DFT results

W2Ta3Ni (#8) by HISS -> cell volume V 193.7 Å³, number of formula units Z 2
CaY2Te3 (Immm) by PBEsol -> unit cell volume (12 atoms) 345.6 Å³
ThNi2Pt3 (P6/mmm) by r²SCAN -> volume of the unit cell (Z = 3) 299.0 Å³, volume per atom 16.61 Å³
Cu2GaAlO2Se2 (#5) by r²SCAN -> cell volume 256.9 Å³, number of formula units Z 2
La3B2N4 (#71) by PBEsol -> unit cell volume (Z = 2) 249.2 Å³, volume per atom 13.85 Å³
Sc4HfNbCo6 (#139) by r²SCAN -> unit cell volume 371.8 Å³, number of formula units Z 2, volume per atom 15.49 Å³
RaCd2Sb2 (P-3m1) by PET-MAD-S 1.6 (machine-learned potential) -> unit cell volume 171.0 Å³, number of formula units Z 1, volume per atom 34.20 Å³
Ba3Sr2Ta2Nb2O15 (P3m1) by PBEsol -> unit-cell volume 329.3 Å³, number of formula units Z 1
Co3CSn (#166) by PBEsol -> unit cell volume (hexagonal axes) 163.5 Å³, number of atoms in the cell 15
BeZn3SSe3 (#8) by PET-OMat-S (machine-learned potential) -> conventional cell volume (Z = 2) 337.8 Å³
WGeSi (C2/m) by PET-OMAD-S (machine-learned potential) -> volume of the unit cell 169.6 Å³, number of formula units Z 4
CdAg (#129) by r²SCAN -> unit cell volume 76.01 Å³, number of formula units Z 2
Sn3Ge2 (P4/mbm) by PET-MAD-S 1.6 (machine-learned potential) -> conventional cell volume 240.6 Å³, number of formula units Z 2
L12 PtAu3 by PET-OMAD-S (machine-learned potential) -> cell volume V (Z = 1) 65.49 Å³, volume per atom 16.37 Å³
GeBi2Se4 (#166) by LDA -> volume of the conventional unit cell (hexagonal axes) 534.9 Å³, number of formula units Z 3, volume per atom 25.47 Å³
HfNAt (#59) by r2SCAN+D4 -> unit cell volume 151.0 Å³, number of atoms in the cell 6